| compound | space group | system | functional | wavenumber of the lowest-lying optical phonon at the Brillouin zone centre (negative if imaginary) [cm⁻¹] |
|---|---|---|---|---|
| RhRuZrSc | F$\bar{4}$3m, #216 | - | hybrid DFT (HSE06) | 177.6 |
| Lu$_{3}$O$_{4}$Br | P4/mmm, #123 | - | MACE-MPA-0 (machine-learned potential) | -46.72 |
| Cu2Ga3 | P-3m1 | +0.75% uniaxial strain along [0001] | DFT-PBEsol | 89.40 |
| Zn$_{3}$Mg$_{2}$S$_{2}$Te$_{3}$ | R3m, #160 | - | DFT-PBEsol | 25.73 |